Calculated properties

| compound | space group | theory | Re εr at 633 nm wavelength | imaginary part of the dielectric function at 633 nm |
|---|---|---|---|---|
| Nb5Ga2Sn | Fmmm | r²SCAN | 4.6 | 24 |
| ZrNiZnAl | F-43m | r²SCAN | 3.2 | 16 |